Simulation summary

According to r2SCAN, hexagonal Zr5InPb3 (P63/mcm, hexagonal) has a mean onsite force constant of the zirconium atoms of 125 N/m, a mean onsite force constant of the indium atoms of 154 N/m and a mean onsite force constant of the lead atoms of 125 N/m.
According to r2SCAN, Ni5As4 (C2/m) has a worst-axis ρ0λ of 18.6 ×10⁻¹⁶ Ω m².
At the r2SCAN level, a (0001)-oriented surface of rhombohedral Ca2Hf7O16 (R-3, rhombohedral) (outermost layer 3 O, subsurface 3 Hf) shows an E_surf of 1.31 J/m2.
At the HSE06+D3(BJ) level, C26H16O2 (P21/c) (remark: doubtful: the cell isn't fully relaxed) shows a computed smallest direct gap of 2.602 eV and a directionally averaged hole effective mass (harmonic mean) of 1.927 mₑ.
According to vdW-DF3-opt2, a (10-11)-oriented surface of hexagonal ScCo6Ge4Si2 (P6/mmm, hexagonal) (3.7 Å thick layer) has a computed electronic band gap of 0.00 eV.
According to HSE06, Ag2PbSnCl6 (R3) has a computed electronic band gap of 4.26 eV.
According to r2SCAN, the ZrO2–Zr3Os interface (remark: a learned potential made the glass) has a work function Φ of the detached electrode of 3.426 eV and a W_sep (unrelaxed) of 3.923 J/m2.
According to r2SCAN+U+rVV10, triclinic KCr2F12 (P-1, triclinic) has a DOS at the Fermi level of 0.49 per eV per atom.